Calculated properties

crystal	space group	case	functional	remark	result
Y3TaO7	Cmcm	(011) surface, ending in O over 2 O	r²SCAN	-	perpendicular relaxation of the outermost oxygen atoms away from the slab's central plane 0.01 Å
RbK2RuO4	I-4	-	r²SCAN shifted to the HSE06 gap	-	theoretical optical absorption onset relative to Eg 0.03 eV; direct absorption coefficient at 589 nm 0.00 per μm; ideal solar cell efficiency for a 0.5 μm thick absorber with direct absorption only 13.8 %
In2AlP3	Cmc21	(010) surface, 10.5 Å film	HSE12s	doubtful: it includes the strain energy of another functional's geometry	surface energy σ 0.65 J m-2
intermetallic MnAu4Zn3	P4/mmm	-	r²SCAN	-	ΔHf -0.25 eV atom⁻¹